When Ba4Se3O [Pm-3m] is calculated with GGA-PBEsol (remark: doubtful: the cell and its end members may not have kept one structure), the ΔE$_{mix}$ vs. Fm$\bar{3}$m BaO and Fm$\bar{3}$m BaSe is 197.2 meV per atom.